{"formula": "NiGeO2", "sg": "P2_1, No. 4", "xc": "r2SCAN+U", "shear modulus [GPa]": 29, "Young's modulus [GPa]": 58}
{"formula": "B4C", "sg": "Cm, No. 8", "case": "C-site F (FC), site 2a at 0.82 0 0.7, in the growth that favours it most", "xc": "r2SCAN with HSE06 band edges", "remark": "further charges may be stable", "formation energy with Fermi level in mid gap [eV]": 4.75}
{"formula": "Co2Al2Si", "sg": "P-3m1", "xc": "HISS", "volume [Å³/atom]": 12.3}
{"formula": "Ba2PtZn", "sg": "Amm2, No. 38", "xc": "r²SCAN", "mean Bader charge (Ba) [e]": 1.09, "mean Bader charge (Pt) [e]": -1.63, "mean Bader charge (Zn) [e]": -0.56}
{"formula": "CsEuO2", "sg": "P6_3/mmc, No. 194", "xc": "r²SCAN", "energy above hull [meV/atom]": 0.0, "cohesive energy [eV/atom]": 4.60, "density [g/cm³]": 6.80}
{"formula": "Sm2Ru5Ga9", "sg": "I4/mmm, No. 139", "xc": "r²SCAN", "colour CIELAB (L*)": 75, "colour CIELAB (a*)": -1, "colour CIELAB (b*)": 4, "colour CIELAB (C*)": 4}
{"formula": "TiRhAgAl", "sg": "I-4m2, No. 119", "xc": "HSE", "density of states within about 0.2 eV of the Fermi level [states/eV per atom]": 0.653, "mean Fermi velocity [10⁵ m/s]": 3.213}
{"formula": "I4/mmm In(101) on P63/mmc MnAs(10-11)", "xc": "r2SCAN+rVV10", "work of separation [J/m²]": 1.29, "shortest distance across [Å]": 2.83, "contact potential [eV]": 0.525}
{"formula": "Na6Mg2Al2HfSnO12", "sg": "C2, No. 5", "xc": "r²SCAN", "net moment [μB/atom]": 0.00}
{"formula": "SrCdSn2O6", "sg": "R-3, No. 148", "case": "bands: hse06, direction: fastest, kelvin: 300, field: 300, length: 50", "xc": "ensemble Monte Carlo (on r2SCAN's valleys corrected by HSE06)", "remark": "still rising where the simulation ends", "maximum drift velocity of electrons [10⁷ cm/s]": 2.26}
{"formula": "Y3ScZn2", "sg": "Pmc2_1, No. 26", "xc": "r²SCAN", "unscreened plasma energy of free electrons [eV]": 1.35, "least unscreened plasma energy over polarisations [eV]": 1.25, "lowest plasmon [eV]": 12.71, "plasmonic quality −ε1/ε2 at 633 nm": 0.13, "sunlight absorbed by an opaque piece [%]": 44, "daylight through a 10 nm film [%]": 28}
{"formula": "SrGa2Al2", "sg": "P4/nmm", "xc": "r²SCAN", "mean Bader basin volume (Sr) [Å³]": 19.3, "mean Bader basin volume (Ga) [Å³]": 29.0, "mean Bader basin volume (Al) [Å³]": 14.4}
{"formula": "LaRhIrO6", "sg": "P-31c", "xc": "r²SCAN", "electron mass (in the ab plane) [m_e]": 5.6}
{"formula": "RbC6HO4Cl2·2H2O", "sg": "P2_1/c, No. 14", "xc": "r2SCAN+rVV10", "elastic constant (C11) [GPa]": 56.1, "elastic constant (C12) [GPa]": 11.7, "elastic constant (C13) [GPa]": 25.7, "elastic constant (C22) [GPa]": 24.9, "elastic constant (C23) [GPa]": 8.5, "elastic constant (C33) [GPa]": 55.0}
{"formula": "Ta2Ga3", "sg": "C2/m, No. 12", "xc": "r²SCAN", "wavelength (dip in reflectance) [nm]": 410, "reflectance (dip in reflectance) [%]": 48}
{"formula": "Sr2YS3", "sg": "P-3m1, No. 164", "xc": "r²SCAN", "field gradient Vzz (Sr) [×10²¹ V/m²]": -1.37, "field gradient's asymmetry (Sr)": 0.00, "quadrupole coupling size (Sr) [MHz]": 10.1, "highest NQR line (Sr) [MHz]": 1.68, "field gradient Vzz (Y) [×10²¹ V/m²]": 1.02, "field gradient's asymmetry (Y)": 0.00}
{"formula": "VAu3", "sg": "Pm-3m", "xc": "GGA-PBEsol", "lowest optical phonon at the zone centre (negative if imaginary) [cm⁻¹]": 81.42}
{"formula": "YbPdCu4", "sg": "F-43m, No. 216", "xc": "r²SCAN", "mean Bader basin volume (Yb) [Å³]": 13.9, "mean Bader basin volume (Pd) [Å³]": 19.2, "mean Bader basin volume (Cu) [Å³]": 13.0}
{"formula": "BaWF6", "sg": "Fm-3m, No. 225", "xc": "DFT-LDA", "volume [Å³/atom]": 21.9}
{"formula": "SrCuSbOSe2", "sg": "P21/m", "case": "electrons", "xc": "HSE06+SOC", "highest power factor over relaxation time (300 K) [×10¹⁰ W/(m K² s)]": 12, "highest power factor over relaxation time (600 K) [×10¹⁰ W/(m K² s)]": 24, "highest power factor over relaxation time (900 K) [×10¹⁰ W/(m K² s)]": 35}
{"formula": "HfZrNb2Ge2", "sg": "I4mm, No. 107", "xc": "r²SCAN", "quadrupole coupling size (Zr) [MHz]": 24.3, "highest NQR line (Zr) [MHz]": 7.30, "field gradient Vzz (Nb) [×10²¹ V/m²]": 2.19, "field gradient's asymmetry (Nb)": 0.01, "quadrupole coupling size (Nb) [MHz]": 17.0, "highest NQR line (Nb) [MHz]": 2.83}
{"formula": "Ti3GaC2", "sg": "P63/mmc", "xc": "r2SCAN+SOC", "remark": "The undoped crystal's own electrons and holes change the coefficient by 10 μV/K or more up to 10²¹ per cm³ at 300 K, up to 10²¹ at 600 K and up to 10²¹ at 900 K, and the second set's often at heavier doping and lower temperature too. Those values hang on the overlap, and on giving electrons and holes the same relaxation time. r2SCAN can close a real gap. HSE06 gives these bands no gap", "undoped conductivity over relaxation time (300 K) [×10¹⁸ per Ω m s]": 260, "undoped conductivity over relaxation time (600 K) [×10¹⁸ per Ω m s]": 260, "undoped conductivity over relaxation time (900 K) [×10¹⁸ per Ω m s]": 260}
{"formula": "CaLaPd2As2", "sg": "P-3m1, No. 164", "xc": "WC", "density of states within about 0.2 eV of the Fermi level [states/eV per atom]": 0.320}
{"formula": "CuIn3P2S2", "sg": "P-4m2", "xc": "r2SCAN+SOC", "remark": "The undoped crystal's own electrons and holes change the coefficient by 10 μV/K or more up to 10¹⁸ per cm³ at 300 K, up to 10¹⁹ at 600 K and up to 10²⁰ at 900 K, and the second set's often at heavier doping and lower temperature too. Those values, of which some even have their sign reversed, hang on the gap, and on giving electrons and holes the same relaxation time. r2SCAN usually makes a gap too narrow. HSE06 gives these bands a gap of 1.02 eV", "undoped Seebeck coefficient with scattering by density of states (300 K) [μV/K]": -400, "undoped Seebeck coefficient with scattering by density of states (600 K) [μV/K]": -172, "undoped Seebeck coefficient with scattering by density of states (900 K) [μV/K]": -111}